First-principles data

Formula  Space group  Case  Theory  Remark  Result
monoclinic Sc2Se  C2/m  -  r2SCAN meta-GGA  -  imaginary dielectric function ε_2 (interband only) at 3 eV 8.6; imaginary dielectric function ε_2 (interband only) at 5 eV 6.2
a-Al0.4Sn0.3In0.2Ga0.1Ox  -  -  r2SCAN+rVV10  a learned potential made the glass  harmonic heat capacity at 100 K 0.173 kJ/(kg K); harmonic heat capacity at 150 K 0.270 kJ/(kg K); harmonic heat capacity at 200 K 0.350 kJ/(kg K); harmonic heat capacity at 250 K 0.413 kJ/(kg K); harmonic heat capacity at 300 K 0.461 kJ/(kg K); harmonic heat capacity at 400 K 0.523 kJ/(kg K)
t-zirconium oxide  -  Cu_i  HSE06 hybrid DFT  further charges may be stable  zero-phonon line for electron capture in charge state +2 3.43 eV; reorganisation energy λ for electron capture by a centre of charge +2 1.55 eV; average vibrational quantum for electron capture by a centre of charge +2 58 meV; lower limit of the Huang-Rhys parameter for electron capture at q = +2 26.6; classical nonradiative multiphonon (NMP) barrier for electron capture in charge state +2 0.57 eV; emission maximum assuming radiative electron capture by a center of charge +2 1.88 eV
cubic Bi3Al5O12  Ia-3d  -  r2SCAN meta-GGA  -  O 2p electron count per atom (filled states) 5.1; occupied O 2p band center relative to the valence band maximum -3.17 eV
iridium contact on cadmium selenide (000-1)  -  -  r2SCAN with HSE06 band edges  this method failed a lab check: a barrier's change between two contacts on one III–V crystal; this method failed a lab check: a barrier's change between two nitrides or other such compounds on Si or Ge  Φ_Bn 0.52 eV; Φ_Bp 0.89 eV
ScAl3Ir2CoNi  Cm  -  HSE06 hybrid DFT  -  theoretical electronic band gap 0.00 eV
hexagonal MoSe2 (molybdenum diselenide)  P-6m2  -  r2SCAN and r2SCAN+rVV10  -  highest LO frequency of the IR-active modes 355 1/cm
terbium arsenide (100)/yttrium indium oxide (10-10) stack  -  -  r2SCAN+rVV10  -  minimum atom–atom distance between film and substrate 2.14 angstrom; interface dipole potential 0.745 eV
YNiAl2  Cmcm  -  r2SCAN meta-GGA  -  reflectivity at 450 nm 51 %; reflectivity at 550 nm 54 %; reflectivity at 633 nm 54 %; reflectivity at 650 nm 55 %
tetragonal ZrTa2Pd9  I4/mmm  -  r2SCAN meta-GGA  -  d_NN(Ta–Pd) 2.75 angstrom; minimum Pd–Pd interatomic distance 2.77 angstrom; d_NN(Zr–Pd) 2.77 angstrom
TlBeSbCl6  P3  -  r2SCAN+rVV10  -  hull distance 56 meV per atom; cohesive energy per atom 3.17 eV/atom; crystal density 3.69 g/cc; formation energy per atom including spin-orbit coupling -1.269 eV/atom
Fe2PtPd  P4/mmm  +2.4% biaxial strain in the (001) plane, other dimensions held  GGA-PBEsol  without LO-TO splitting  top zone-centre optical mode 224 1/cm
hexagonal YRu6P4  P-6m2  -  r2SCAN meta-GGA  -  L* (CIELAB colour) 76; CIE 1976 a* coordinate 3; CIELAB yellow-blue coordinate b* -2; C* (CIELAB color) 3
orthorhombic MnCr6Ga6  Immm  -  GGA-PBEsol  -  density of electronic states g(E) within roughly 0.4 eV on either side of the Fermi level 0.749 states/eV per atom; spin polarisation in the vicinity of the Fermi level 12.26 %; largest on-site spin moment 3.461 μ_B
monoclinic Cu(BF4)2 (cupric tetrafluoroborate)  C2/m  (010)-oriented surface, terminated by 2 F over CuB2F4, from the bulk band edges  HSE06 hybrid DFT  -  surface electron affinity χ 5.83 eV
monoclinic Pd3Cu7  C2/m  -  r2SCAN meta-GGA  -  C44 84.9 GPa; C55 36.8 GPa; C66 73.9 GPa; C15 19.1 GPa; C25 9.4 GPa; C35 -27.2 GPa
CdZnSe2  Pmn21  holes  HSE06 + SOC  -  max. power factor/τ (Seebeck magnitude ≥ 100 μV/K, T = 300 K) 4.1 ×10¹⁰ W/(m K² s)
cubic Ba6UO8  Fm-3m  -  r2SCAN+U  -  shear modulus 34.9 GPa; E-modulus 89.8 GPa; Poisson's ratio ν 0.29; crystal density 6.02 g/cc; bulk modulus B 69.7 GPa; universal anisotropy index A^U 0.01
orthorhombic BiCoMn2O6  Pbcm  -  r2SCAN+U+rVV10  -  total magnetic moment per atom 0.00 μB/atom
monoclinic Sr2MgSn2  C2/m  -  r2SCAN meta-GGA  -  ⟨q_Bader⟩(Sr) 1.33 e; ⟨q_Bader⟩(Mg) 1.37 e; ⟨q_Bader⟩(Sn) -2.02 e
orthorhombic LaPt  Cmcm  -  r2SCAN meta-GGA  -  bulk resistivity at room temperature 18.0 uOhm cm
hafnium tin carbide MAX phase  -  -  r2SCAN meta-GGA  -  imaginary dielectric function ε_2 (interband only) at 0.5 eV 19; imaginary dielectric function ε_2 (interband only) at 0.75 eV 24; imaginary dielectric function ε_2 (interband only) at 1 eV 22; imaginary dielectric function ε_2 (interband only) at 1.25 eV 19; imaginary dielectric function ε_2 (interband only) at 1.5 eV 17; imaginary dielectric function ε_2 (interband only) at 2 eV 16
tetragonal TiNb2Ge2  P4/mbm  -  r2SCAN meta-GGA  -  C11 308 GPa; C12 113 GPa; C13 113 GPa; C33 292 GPa; C44 127 GPa; C66 103 GPa
monoclinic Mn3Pd7 (010)  C2/m  terminated by Mn3Pd7 over Mn3Pd7  r2SCAN meta-GGA  -  outward displacement of the outermost Mn atoms relative to the slab centre -0.04 angstrom; outward displacement of the outermost Pd atoms relative to the slab centre -0.02 angstrom